Calculated properties

Crystal, Space group, Case, Theory, Remark, Result
MnCu14Sn, P4/mmm, -, mTASK, -, calculated E_gap 0.00 eV
triclinic C10H28Co2N2O18, P-1, -, r²SCAN+U+rVV10, -, K/G 1.95; P-wave velocity V_P 4.91 km/s; transverse speed of sound 2.71 km/s; average speed of sound 3.02 km/s; characteristic Debye temperature Θ 451 K; glass limit of κ_lat 1.4 W/(m K)
PuAl2, Cmmm, -, DFT (LDA), -, maximum spin magnetic moment on a single atom 4.416 μ_B
hexagonal Cr5Si3B, P63/mcm, -, DFT-r2SCAN, -, cell volume per atom 11.1 A^3/atom
AgCuIn2S4, I-42m, "(102) surface, ending in S over AgCuIn2S2, from the bulk band edges", DFT-r2SCAN, -, surface ionization energy 5.40 eV
tetragonal AlAg2MgLa, I-4m2, -, DFT-r2SCAN, -, magnitude of the Al quadrupole coupling constant 3.80 MHz; Al NQR frequency ν_NQR (highest line) 1.14 MHz
BaSr4U3O14, Cmce, -, DFT-r2SCAN, -, barium 5p occupation number per atom 5.9; band center ε_5p − E_VBM of occupied Ba states -10.70 eV; uranium 6d occupation number per atom 1.7; band center ε_6d − E_VBM of occupied U states -3.00 eV; uranium 5f occupation number per atom 2.5; band center ε_5f − E_VBM of occupied U states -1.65 eV
BaCo2V2O8, R-3, -, r²SCAN+U and HSE06, -, centre of the most intense infrared absorption band 714 cm^-1; infrared intensity I_IR of the strongest IR-active phonon 5621 km/mol; total infrared intensity 9630 km/mol; highest polar LO phonon frequency 965 cm^-1
tetragonal ZnCa2Sr2, I4/mmm, -, DFT-r2SCAN, -, interband imaginary permittivity ε″ at 3 eV 3.6; interband imaginary permittivity ε″ at 5 eV 2.9
tetragonal U3Si2C2, I4/mmm, -, mBEEF, doubtful, cell volume per atom 15.4 A^3/atom
orthorhombic AlGaIrRu, Pmmm, -, DFT-r2SCAN, -, optical absorption per unit volume of a small spherical particle in water between 400 and 700 nm 15 μm²/μm³; optical absorption per unit volume of a small spherical particle in water between 700 and 1350 nm 12 μm²/μm³
triclinic C12H14N4O6Zn, P-1, -, rVV10, doubtful, directionally averaged hole effective mass (harmonic mean) 3.099 m₀